* (130) Zr3IrS surface in Cmcm, outermost layer ZrIr, subsurface 2 Zr: r²SCAN work function 3.91 eV
* MgS2O7 in P-1, Va_Mg center, site 1a at 0 0 0, in the growth that favours it most: r²SCAN with HSE06 band edges (remark: further charges may be stable) formation energy (EF = Eg/2) -0.32 eV
* FeNi3Rh2 in C2/m: r²SCAN density of states at the Fermi level 0.81 per eV per atom
* La2MnVS6 in P2_1/c: r²SCAN plasma frequency 0.24 eV, RMS Fermi velocity 1.09 ×10⁵ m/s, ρ·λ 977 ×10⁻¹⁶ Ω m², lowest Drude plasma frequency 0.20 eV, maximum plasma frequency 0.26 eV, best-axis ρλ 834 ×10⁻¹⁶ Ω m²
* ordered AuGaSe1.5S0.5 in C2: r²SCAN energy spacing of the two uppermost valence bands 0.15 eV
* Y3NiSn5 in P31m, neutral Va_Sn center (10-fold site), 27-atom cell, from the pure elements: LDA (remark: doubtful: it includes the strain energy of another functional's geometry) E_f 1.22 eV
* KCuPO4 in Pbca: r²SCAN VB1–VB2 splitting in the spin channel of the VBM 0.00 eV
* NaBaBO3 in C2/m: r²SCAN+rVV10, harmonic min ω_opt(Γ) (r2SCAN, < 0 if imaginary) 83 1/cm, r2SCAN frequency of the highest-lying Γ phonon before the LO-TO correction 1233 1/cm, min. cell-doubling phonon freq. (r2SCAN, imaginary as negative) 37 1/cm, largest-magnitude imaginary frequency in the r2SCAN phonon spectrum (shown as negative, 0 if none) 0 1/cm, max. phonon freq. (r2SCAN) 1316 1/cm, average phonon frequency (r2SCAN) 419 1/cm
* FrRbHgF4 in I4mm: r²SCAN volume per atom 21.9 Å³ per atom
* BiCo2F9 in C2: r²SCAN+U (remark: without LO-TO splitting) maximum zone-center phonon frequency (no LO-TO splitting) 594 1/cm
* CsYSe2 in P6_3/mmc: r²SCAN+rVV10 energy above the convex hull 0.0 meV atom⁻¹, cohesive energy 4.68 eV per atom, density ρ 4.94 g/cm³
* LaY2Mg3 in P4/mmm: r²SCAN absorption cross section per unit volume of a small sphere in water from 400 to 700 nm 20 μm²/μm³, absorption cross section per unit volume of a small sphere in water from 700 to 1350 nm 5.7 μm²/μm³
* Ca2Ru5B4 in Fmmm: r²SCAN d ln μ/d ln V of the magnetic moment μ 1.44, bulk modulus 168 GPa
* Co2Te3 in R-3, double counting: fixed, bands: pbesol, kelvin: 600: PBEsol+DMFT at 600 K with a fixed double counting magnetic-ion contribution to the states at the poorer edge of the DMFT gap (0 if there is no gap or a wide band sets it) 0.00 %
* Yb5Pb3 in P6_3/mcm: r²SCAN 6p-projected electron count per Pb site in the occupied bands 3.0, band center ε_6p − EF of occupied Pb states -1.59 eV
* BaGa3AlThN6 in P1: PBEsol ΔEf -0.87 eV per atom
* t-ZrO2, Ni_i center: r²SCAN, against HSE06's band edges donor level below the CBM 1.40 eV, deepest defect energy level (above the VBM or below the CBM, whichever is closer) 2.24 eV
* FePt5Ag2 in I4/mmm: r²SCAN magnetization M 0.64 Bohr magnetons per atom
* Ag2InBS4 in I-4, Mg_In center, in the growth that favours it most: r²SCAN with HSE06 band edges formation energy (EF = Eg/2) 0.03 eV
* La4O4(Se2)(SeO3) in P-1: HSE06 calculated smallest direct gap 3.33 eV
* CuZnAs in F-43m: r²SCAN+rVV10 calculated VBM–CBM gap 0.00 eV
* Ti2GaN(0001) (P6_3/mmc) on top of Au(111) (Fm-3m), coincidence cell 2: r²SCAN+rVV10 work of separation W_sep 4.58 J/m², minimum atom–atom distance between film and substrate 2.73 Å, contact potential difference Φ(film) − Φ(substrate) -0.363 eV
* Rb2CuCl3 in Pnma: r²SCAN+rVV10 average self-force constant of Rb 37 N/m, average self-force constant of Cu 41 N/m, average self-force constant of Cl 53 N/m
* Cu(111)–ZrSe2 monolayer interface: r²SCAN+rVV10 unrelaxed work of separation W_sep 1.045 J/m², interface distance d 2.344 Å, work function Φ of the contact 4.909 eV, E_vac(with sheet) − E_vac(without sheet) 0.066 eV
* Zr2Pt3CuSi4 in P-4m2: r²SCAN 3p-projected electron count per Si site in the occupied bands 3.0, band center ε_3p − EF of occupied Si states -4.61 eV
* amorphous 86.4ZrO2–7.4Ta2O5–6.2Nb2O5 (mol%): r²SCAN+rVV10 (remark: a learned potential made the glass) density ρ 5.679 g/cm³, Young's modulus E 119.385 GPa, mean cation coordination number 6.310, bond length (mean) 2.092 Å, E_form -3.465 eV per atom
* CaSnGe in Cmcm: r²SCAN shortest Ge–Ge distance 2.57 Å, closest Sn–Ge contact distance 3.03 Å, closest Ca–Ge contact distance 3.07 Å
* Cu3Al(100) (Pmmn) on ZrS3(001) (P2_1/m): r²SCAN+rVV10 with HSE06 band edges (remark: this method failed a lab check: a barrier's change between two metals on one substrate) ΦBn 0.20 eV, ΦBp 1.76 eV
* Nb2Mo8Mn in C2/m: r²SCAN mean net atomic charge of Nb from Bader analysis 0.52 e, mean net atomic charge of Mo from Bader analysis -0.15 e, mean net atomic charge of Mn from Bader analysis 0.15 e
* CoF2(110) (P4_2/mnm)/ZnTe(110) (F-43m) heterojunction: r²SCAN+rVV10 with HSE06 band edges band offset VBM(film) − VBM(substrate) -2.41 eV, band offset CBM(film) − CBM(substrate) 0.521 eV
* ordered Cd0.8Hg0.2S0.4Se0.6 in P1, neutral Se_S center (next to 4 Cd), 30-atom cell, from the pure elements: PET-OMat-S (machine-learned potential) E_f 0.04 eV
* Pm-3m TbMg(111) on P-3m1 La2O3(0001): r²SCAN+rVV10 minimum atom–atom distance between film and substrate 2.06 Å, interface dipole barrier 0.42 eV